## PdIrSe4 (P2/m)
r²SCAN+rVV10 results
shear modulus: 32.8 GPa
Young's modulus: 85.3 GPa
Poisson ratio: 0.30
density: 8.56 g/cm³
hydrostatic bulk modulus: 64.0 GPa
universal anisotropy index: 1.7

## BYF (BaY2F8) (C2/m, no. 12)
r²SCAN results
rms displacement at 298 K (F, a): 0.112 Å
rms displacement at 298 K (F, b): 0.097 Å
rms displacement at 298 K (F, c): 0.110 Å